Simulation summary

ordered Ga0.5Al0.5N (space group Pmc21, no. 26) by hybrid DFT (HSE06) => calculated least direct gap 4.38 eV, density 4.76 g/cm³, energy above competing phases 3 meV/atom
Te3O5F2 (space group P21) by r2SCAN+rVV10 => formation energy -1.38 eV per atom